Calculated properties

At the r2SCAN level, Ca2AgGaTe4 in I-42m shows a cell volume of 597.5 Å³, a number of formula units Z of 2 and a volume per atom of 37.35 Å³.
According to r2SCAN, ScNi4Sn in F-43m has a unit cell volume of 319.2 Å³ and a number of formula units Z of 4.
At the RPBE level, CdI2-type cobaltous bromide shows a unit cell volume of 98.55 Å³ and a number of atoms in the cell of 3.
At the HISS level, ZrTa7 in P4/mmm shows a unit cell volume of 149.6 Å³ and a number of formula units Z of 1.
According to rev-vdW-DF2, GaAsTe in P21 has a conventional cell volume (6 atoms) of 168.8 Å³ and a volume per atom of 28.13 Å³.
According to BKS (force field), α-cristobalite silicon(IV) oxide has a unit-cell volume of 158.2 Å³, a number of formula units Z of 4 and a volume per atom of 13.18 Å³.
At the HSE06 level, Ge5SiTi2Zr in C2 shows a volume of the conventional unit cell (18 atoms) of 290.9 Å³.
At the r2SCAN level, Lu3Nb6C8 in P-31m shows a unit cell volume (Z = 2) of 435.9 Å³.
At the r2SCAN+D3 level, alpha-tricadmium diphosphide shows a unit cell volume (Z = 8) of 934.8 Å³.
At the r2SCAN+rVV10 level, P2Se6Si in R3 shows a cell volume V (hexagonal axes) of 656.6 Å³, a number of atoms in the cell of 27 and a volume per atom of 24.32 Å³.
At the r2SCAN level, Ga2AlAsBi2 in P3m1 shows a unit cell volume of 173.7 Å³ and a number of formula units Z of 1.
According to PBE, CdHg4S5 in I-4m2 has a cell volume V (20 atoms) of 536.4 Å³.
At the r2SCAN level, AgS3Ta in R3c shows a cell volume (hexagonal axes) of 612.4 Å³ and a number of atoms in the cell of 30.
At the SevenNet-l3i5 (machine-learned potential) level, Al2Cu2Zn in Pmmn shows a volume of the unit cell (10 atoms) of 147.9 Å³.
At the Stillinger-Weber (force field) level, Cd2HgSe2Te in P3m1 shows a cell volume of 177.8 Å³, a number of formula units Z of 1 and a volume per atom of 29.63 Å³.
At the Stillinger-Weber (force field) level, Hg3Te4Zn in Pm shows a unit cell volume (8 atoms) of 258.2 Å³.
At the PBEsol level, SnGe2N4 in Imma shows a unit cell volume (Z = 4) of 309.2 Å³.
At the r2SCAN level, PdAu3Re4N8 in P63/mmc shows a unit cell volume of 369.9 Å³ and a number of formula units Z of 2.
At the PET-MAD-S 1.6+D3(BJ) (machine-learned potential) level, CsI2Rb in P4/mmm shows a conventional cell volume of 177.9 Å³ and a number of formula units Z of 1.
According to HSE06, As2La3Se in Immm has a volume of the unit cell (Z = 2) of 348.1 Å³.
At the r2SCAN level, LuAlB2O6 in R-3 shows a conventional cell volume (hexagonal axes) of 284.3 Å³ and a number of formula units Z of 3.
According to r2SCANh, Ba8MgO24Zn15 in Fmm2 has a unit-cell volume of 2532 Å³ and a number of atoms in the cell of 192.
At the r2SCAN level, Cd3La in Fm-3m shows a unit cell volume of 400.3 Å³ and a number of atoms in the cell of 16.
At the PET-OMAD-S (machine-learned potential) level, Ca2GeRu4Si3Sr2 in I4mm shows a conventional cell volume (24 atoms) of 499.8 Å³.
According to vdW-DF3-opt2, Cs2Cl in I4/mmm has a unit-cell volume of 314.8 Å³, a number of formula units Z of 2 and a volume per atom of 52.46 Å³.
At the PET-OMat-S (machine-learned potential) level, CdCu2S4Si in I-42m shows a unit-cell volume of 311.8 Å³, a number of atoms in the cell of 16 and a volume per atom of 19.49 Å³.
At the r2SCAN level, RbAlTiO4 in Pmm2 shows a volume of the conventional unit cell (28 atoms) of 477.7 Å³.
According to MACE-MPA-0 (machine-learned potential), AlCuNiZr in F-43m has a volume of the unit cell of 236.3 Å³ and a number of atoms in the cell of 16.
At the PBEsol level, Al3GaIn2N8Sc2 in C2/m shows a cell volume of 327.2 Å³, a number of formula units Z of 2 and a volume per atom of 10.23 Å³.
According to PBEsol, Ga2InN7Sc2Y2 in Imm2 has a volume of the unit cell (Z = 2) of 331.4 Å³ and a volume per atom of 11.84 Å³.
At the MACE-MPA-0 (machine-learned potential) level, V4FeGe3 in I4/mcm shows a cell volume of 427.8 Å³ and a number of formula units Z of 4.
According to PBEsol, anti-rutile dititanium nitride has a unit cell volume of 72.18 Å³, a number of atoms in the cell of 6 and a volume per atom of 12.03 Å³.